Calculated properties

compound & space group & case & method & remark & result \\
\hline
Ca$_{4}$Ag$_{5}$Au$_{2}$ & P2/m, monoclinic & - & DFT (r2SCAN) & - & mean Bader charge (Ca) 1.41 e; mean Bader charge (Ag) -0.66 e; mean Bader charge (Au) -1.16 e \\
LuSi$_{2}$NbO$_{8}$ & I-4m2, tetragonal & - & DFT (PBEsol) & - & volume 11 Å³ per atom \\
BaCaMgBi$_{2}$ & Cmc2$_{1}$, orthorhombic & - & r²SCAN+SOC & The undoped crystal's own electrons and holes change the coefficient by 10 μV/K or more up to 10¹⁸ per cm³ at 300 K, up to 10¹⁹ at 600 K and up to 10²⁰ at 900 K, and the second set's often at heavier doping and lower temperature too. Those values, of which some even have their sign reversed, hang on the gap, and on giving electrons and holes the same relaxation time. r2SCAN usually makes a gap too narrow. HSE06 gives these bands a gap of 0.11 eV & undoped Seebeck coefficient (c, 300 K) 195 μV/K; undoped Seebeck coefficient (c, 600 K) 146 μV/K; undoped Seebeck coefficient (c, 900 K) 124 μV/K \\
Cs$_{2}$HgBrCl$_{3}$ & Immm, orthorhombic & - & r²SCAN+rVV10 shifted to the HSE06 gap & - & calculated onset above band gap 1.48 eV; onset of direct absorption at 10 per μm 3.68 eV; direct absorption at 589 nm 0.00 per μm; efficiency of an ideal solar cell 0.5 μm thick by direct absorption 0.5 % \\
FeTiAsO$_{6}$ & P-31c, trigonal & - & r²SCAN+U & - & gap slope with pressure 14.1 meV/GPa; calculated gap slope with log volume -2.76 eV; calculated least direct gap slope with log volume -3.09 eV; log moment slope with log volume 0.02; hydrostatic bulk modulus 196 GPa \\
Tl2VI4Cl2 & C2/m & - & r²SCAN+U+rVV10 & - & magnetisation 0.040 T \\
Ca2IrZn2 & C2/m & - & DFT (r2SCAN) & - & elastic constant (C11) 72.5 GPa; elastic constant (C12) 35.5 GPa; elastic constant (C13) 26.5 GPa; elastic constant (C22) 76.7 GPa; elastic constant (C23) 47.7 GPa; elastic constant (C33) 87.6 GPa \\
Tb$_{3}$Cu$_{4}$Sn$_{4}$ & Immm, orthorhombic & - & DFT (r2SCAN) & - & electrons per atom (filled shells, Tb 5d) 2.3; band centre from the Fermi level (filled shells, Tb 5d) -2.36 eV; electrons per atom (filled shells, Cu 3d) 9.7; band centre from the Fermi level (filled shells, Cu 3d) -3.14 eV; electrons per atom (filled shells, Sn 5s) 1.4; band centre from the Fermi level (filled shells, Sn 5s) -7.88 eV \\
SrRh$_{6}$Sb$_{3}$As & P-6m2, hexagonal & - & DFT (r2SCAN) & - & electrons per atom (filled shells, As 4s) 1.6; band centre from the Fermi level (filled shells, As 4s) -12.64 eV; electrons per atom (filled shells, As 4p) 3.3; band centre from the Fermi level (filled shells, As 4p) -5.40 eV \\
ZnP3 & Pmmn & at 300 K & DFT (r2SCAN) & - & frequency below which heat is carried in 100 nm grains (50%) 85 cm-1; frequency below which heat is carried in 100 nm grains (90%) 184 cm-1 \\
ordered PbSe$_{0.5}$Te$_{0.5}$ & R-3m, rhombohedral & biaxial ε$_{∥}$ = +1.5%, (0001) plane & HISS+SOC & - & volume 32 Å³ per atom \\
LaRhGa & P4/nmm, tetragonal & (100) surface plane, 4.3 Å thick film & HSE12s & - & work function 3.3 eV \\
Sr$_{3}$Cu$_{3}$Si & C2/m, monoclinic & - & DFT (r2SCAN) & - & field gradient Vzz (Si) -0.90 ×10²¹ V/m²; field gradient's asymmetry (Si) 0.90 \\
Pna21 BeSiN2(100) on P42/mnm TiO2(101), fit 3 & - & - & r²SCAN+rVV10 & - & work of separation 3.19 J/m²; shortest distance across 1.64 Å; interface dipole 0.346 eV \\
trigonal AlPO$_{4}$(10-10)/rhombohedral RbLuS$_{2}$(10-14) junction & - & - & r²SCAN+rVV10 & - & shortest distance across 2.08 Å \\
interface between TaB$_{2}$ and Ge(111) & - & - & r²SCAN with HSE06 band edges & this method failed its lab check & electron barrier 0.64 eV; hole barrier 0.02 eV \\
rhombohedral diindium trioxide & - & conduction electrons & HSE06+SOC & - & Seebeck coefficient at 900 K (doping 1e+18 per cm³) -436 μV/K; Seebeck coefficient at 900 K (doping 1e+19 per cm³) -243 μV/K; Seebeck coefficient at 900 K (doping 1e+20 per cm³) -88 μV/K \\
anti-PbCl2-type dicesium selenide & - & - & r²SCAN and r²SCAN+rVV10 & - & highest polar longitudinal frequency 141 cm-1 \\
LaInSn$_{2}$ & P4/mmm, tetragonal & - & DFT (r2SCAN) & - & volume 27 Å³ per atom \\
C$_{5}$H$_{13}$N$_{3}$O$_{3}$ & P-1, triclinic & biaxial ε$_{∥}$ = -1%, (001) plane & r²SCAN+rVV10 & - & calculated smallest direct gap 4.219 eV \\
NaLiGeTeO$_{6}$ & R3, rhombohedral & biaxial ε$_{∥}$ = -2%, (0001) plane & hybrid DFT (HSE06) & - & mean electron mass 0.49 electron masses \\
BaSe$_{2}$S & P-42$_{1}$m, tetragonal & - & AMSET without the carriers' screening of phonons (r²SCAN's bands fitted to HSE06's, with spin-orbit coupling) & - & mobility of electrons at 900 K by AMSET 5 cm²/(V s); peak power factor with electrons at 900 K by AMSET 4.5 μW/(cm K²); Seebeck coefficient with 10¹⁹ electrons per cm³ at 900 K by AMSET -423 μV/K; peak figure of merit with electrons at 900 K for an assumed lattice 0.31; mobility of electrons at 900 K by AMSET along the second-best axis 6 cm²/(V s); rate at which polar phonons scatter electrons in the pure crystal at 900 K 530.8 per ps \\
Ce$_{4}$N$_{2}$Te$_{2}$S & C2/m, monoclinic & - & DFT (r2SCAN) & - & electrons per atom (filled shells, Ce 5d) 1.6; band centre from the Fermi level (filled shells, Ce 5d) -3.45 eV; electrons per atom (filled shells, Ce 4f) 1.2; band centre from the Fermi level (filled shells, Ce 4f) -0.56 eV; electrons per atom (filled shells, N 2p) 3.8; band centre from the Fermi level (filled shells, N 2p) -2.99 eV \\
RuPt2Sn4 & R-3m & - & DFT (r2SCAN) & - & energy of formation -0.3 eV per atom \\
Sr$_{4}$CrNb$_{3}$O$_{12}$ & Im-3m, cubic & - & hybrid DFT (HSE06) & - & sizes of the largest moments within atomic spheres (Cr) 2.36 μB; sizes of the largest moments within atomic spheres (Nb) 0.29 μB \\
WCo & Pmma, orthorhombic & - & PET-OMat-S (machine-learned potential) & - & volume 13 Å³ per atom \\
IrBiAs & P2$_{1}$/c, monoclinic & conduction electrons & r²SCAN+SOC & The undoped crystal's own electrons and holes change the coefficient by 10 μV/K or more up to 10¹⁹ per cm³ at 300 K, up to 10¹⁹ at 600 K and up to 10²⁰ at 900 K, and the second set's often at heavier doping and lower temperature too. Those values, of which some even have their sign reversed, hang on the gap, and on giving electrons and holes the same relaxation time. r2SCAN usually makes a gap too narrow. HSE06 gives these bands a gap of 0.35 eV & highest power factor over relaxation time (with a coefficient of at least 100 microvolt per K, 300 K) 5.7 ×10¹⁰ W/(m K² s); highest power factor over relaxation time (with a coefficient of at least 100 microvolt per K, 600 K) 22 ×10¹⁰ W/(m K² s) \\
CsRbZnBr$_{4}$ & P2$_{1}$/m, monoclinic & - & r²SCAN+rVV10 & - & isochoric specific heat at 298 K 0.283 J/(g K) \\
Bi$_{7}$Sb$_{5}$ & Cm, monoclinic & - & r²SCAN+rVV10 & - & volume 34 Å³ per atom \\
BaMg$_{2}$Zr$_{2}$O$_{7}$ & I4/mmm, tetragonal & - & DFT (r2SCAN) & - & mean Bader basin volume (Ba) 22.9 Å³; mean Bader basin volume (Mg) 4.8 Å³; mean Bader basin volume (Zr) 9.8 Å³; mean Bader basin volume (O) 14.6 Å³ \\
NaGa(SO$_{4}$)$_{2}$ & C2/m, monoclinic & - & r²SCAN+rVV10 & - & volume 12 Å³ per atom \\
Ti$_{6}$Mn$_{5}$Co & Immm, orthorhombic & - & DFT (r2SCAN) & - & volume 13 Å³ per atom \\